First-principles data

InAsSe3 in C2/m, Se vacancy, site 4i at 0.43 0 0.81 | r2SCAN+rVV10 with HSE06 band edges | number of unpaired electrons per defect of charge +2 0.00 | number of unpaired electrons per defect of charge +1 1 | number of unpaired electrons per defect of charge 0 0.00
LaNbO4 in I41/a, N on O's site | r2SCAN with HSE06 band edges (remark: further charges may be stable) | number of unpaired electrons per defect of charge +3 0.00 | number of unpaired electrons per defect of charge +2 1 | number of unpaired electrons per defect of charge 0 1 | number of unpaired electrons per defect of charge -1 0.00